Calculated properties

GaTlNaI$_{3}$ (space group No. 11)
functional: r2SCAN+rVV10
energy above the convex hull: 67 meV/atom
cohesive energy: 2.63 eV per atom
ρ: 5.17 g/cc
formation energy with SOC: -0.776 eV per atom

Cl7 Cs3 Ta1 (space group P4/mbm)
functional: r2SCAN+rVV10
energy above the convex hull: 36 meV/atom
cohesive energy: 3.87 eV per atom
ρ: 3.84 g/cc
formation energy with SOC: -2.062 eV per atom

AgSbSCl$_{2}$ (space group No. 63)
functional: r2SCAN+rVV10
energy above the convex hull: 18 meV/atom
cohesive energy: 3.01 eV per atom
ρ: 4.72 g/cc
formation energy with SOC: -0.669 eV per atom

Ba4O3F2 (space group C2/m)
functional: r²SCAN
energy above the convex hull: 60 meV/atom
cohesive energy: 5.22 eV per atom
ρ: 5.00 g/cc